Computed values

## HfRh5In4 in P4/mmm
r2SCAN meta-GGA results
field gradient Vzz (Hf): 7.95 ×10²¹ V/m²
field gradient's asymmetry (Hf): 0.00
quadrupole coupling size (Hf): 648 MHz
highest NQR line (Hf): 139 MHz

## monoclinic copper(II) selenate (CuSeO<sub>4</sub>) in C2/c, #15
r2SCAN+U results
field gradient Vzz (Cu): -11.9 ×10²¹ V/m²
field gradient's asymmetry (Cu): 0.07
quadrupole coupling size (Cu): 63.5 MHz
highest NQR line (Cu): 31.8 MHz
field gradient Vzz (Se): 0.64 ×10²¹ V/m²
field gradient's asymmetry (Se): 0.98

## triclinic C<sub>16</sub>H<sub>15</sub>F<sub>3</sub>N<sub>2</sub>S in P-1, #2
r2SCAN+rVV10 results
field gradient Vzz (S): 21.1 ×10²¹ V/m²
field gradient's asymmetry (S): 0.60
quadrupole coupling size (S): 35.3 MHz
highest NQR line (S): 18.7 MHz

## HfPTe in Immm
r2SCAN meta-GGA results
field gradient Vzz (Hf): 12.1 ×10²¹ V/m²
field gradient's asymmetry (Hf): 0.93
quadrupole coupling size (Hf): 988 MHz
highest NQR line (Hf): 192 MHz
field gradient Vzz (P): 8.02 ×10²¹ V/m²
field gradient's asymmetry (P): 0.21

## hexagonal Sn<sub>2</sub>Sc<sub>6</sub>P in P-62m, #189
r2SCAN meta-GGA results
field gradient Vzz (Sn): 11.0 ×10²¹ V/m²
field gradient's asymmetry (Sn): 0.00
field gradient Vzz (P): -2.80 ×10²¹ V/m²
field gradient's asymmetry (P): 0.00

## monoclinic ULi<sub>2</sub>CsBr<sub>6</sub> in C2/c, #15
r2SCAN+U results
field gradient Vzz (Cs): -6.72 ×10²¹ V/m²
field gradient's asymmetry (Cs): 0.63
quadrupole coupling size (Cs): 0.557 MHz
highest NQR line (Cs): 0.114 MHz
field gradient Vzz (Li): 0.028 ×10²¹ V/m²
field gradient's asymmetry (Li): 0.26

## tetragonal Cu<sub>2</sub>RbCsF<sub>8</sub> in I-4, #82
r2SCAN meta-GGA results
field gradient Vzz (Cs): -1.49 ×10²¹ V/m²
field gradient's asymmetry (Cs): 0.00
quadrupole coupling size (Cs): 0.124 MHz
highest NQR line (Cs): 0.027 MHz
field gradient Vzz (Rb): -0.70 ×10²¹ V/m²
field gradient's asymmetry (Rb): 0.00

## tetragonal Ni<sub>2</sub>TiY in P4/mmm, #123
r2SCAN meta-GGA results
field gradient Vzz (Y): -13.4 ×10²¹ V/m²
field gradient's asymmetry (Y): 0.00
field gradient Vzz (Ti): 3.32 ×10²¹ V/m²
field gradient's asymmetry (Ti): 0.00
quadrupole coupling size (Ti): 19.9 MHz
highest NQR line (Ti): 4.25 MHz

## Rb4KReO6 in C2/m
r2SCAN meta-GGA results
field gradient Vzz (K): -7.26 ×10²¹ V/m²
field gradient's asymmetry (K): 0.70
quadrupole coupling size (K): 10.6 MHz
highest NQR line (K): 5.71 MHz
field gradient Vzz (Re): -4.57 ×10²¹ V/m²
field gradient's asymmetry (Re): 0.49

## orthorhombic NpZnSr<sub>2</sub>S<sub>5</sub> in Cmc2<sub>1</sub>, #36
r2SCAN meta-GGA results
field gradient Vzz (Zn): 6.49 ×10²¹ V/m²
field gradient's asymmetry (Zn): 0.62
quadrupole coupling size (Zn): 19.1 MHz
highest NQR line (Zn): 5.39 MHz

## monoclinic PbBiO<sub>5</sub>N in Cm, #8
r2SCAN+rVV10 results
field gradient Vzz (Pb): -12.9 ×10²¹ V/m²
field gradient's asymmetry (Pb): 0.39
field gradient Vzz (Bi): -32.1 ×10²¹ V/m²
field gradient's asymmetry (Bi): 0.23
quadrupole coupling size (Bi): 327 MHz
highest NQR line (Bi): 54.3 MHz

## orthorhombic AgLuSe<sub>2</sub> in P2<sub>1</sub>2<sub>1</sub>2<sub>1</sub>, #19
r2SCAN meta-GGA results
field gradient Vzz (Ag): 6.77 ×10²¹ V/m²
field gradient's asymmetry (Ag): 0.22
field gradient Vzz (Lu): 2.67 ×10²¹ V/m²
field gradient's asymmetry (Lu): 0.83
quadrupole coupling size (Lu): 225 MHz
highest NQR line (Lu): 44.8 MHz

## KCdAcCl6 in P-31c
r2SCAN+rVV10 results
field gradient Vzz (Ac): 13.1 ×10²¹ V/m²
field gradient's asymmetry (Ac): 0.00
field gradient Vzz (Cl): 5.55 ×10²¹ V/m²
field gradient's asymmetry (Cl): 0.78
quadrupole coupling size (Cl): 11.0 MHz
highest NQR line (Cl): 6.01 MHz

## monoclinic Cd<sub>2</sub>MgPbF<sub>8</sub> in P2/m, #10
r2SCAN meta-GGA results
field gradient Vzz (Cd): 5.75 ×10²¹ V/m²
field gradient's asymmetry (Cd): 0.32

## orthorhombic MnRb<sub>2</sub>Te<sub>2</sub> in Ibam, #72
r2SCAN+rVV10 results
field gradient Vzz (Rb): -1.53 ×10²¹ V/m²
field gradient's asymmetry (Rb): 0.15
quadrupole coupling size (Rb): 4.93 MHz
highest NQR line (Rb): 2.47 MHz
field gradient Vzz (Mn): -0.94 ×10²¹ V/m²
field gradient's asymmetry (Mn): 0.63

## rhombohedral La<sub>8</sub>NTe<sub>3</sub>S<sub>3</sub> in R-3m, #166
r2SCAN+rVV10 results
field gradient Vzz (N): 0.06 ×10²¹ V/m²
field gradient's asymmetry (N): 0.00
quadrupole coupling size (N): 0.029 MHz
highest NQR line (N): 0.022 MHz
field gradient Vzz (Te): -3.82 ×10²¹ V/m²
field gradient's asymmetry (Te): 0.43